Simulation summary

crystal; symmetry; method; result
intermetallic MnRhPtAl; F-43m; MS0; "volume of the conventional unit cell (Z = 4) 221.7 Å³; volume per atom 13.86 Å³"
YAgCuSn; F-43m; WC; "volume of the conventional unit cell 306.9 Å³; number of formula units Z 4"
Mg2InB3; R-3m; r2SCAN; "unit cell volume (hexagonal axes) 466.9 Å³; number of formula units Z 6"
Co3N; P6322; r2SCAN; cell volume (Z = 2) 77.36 Å³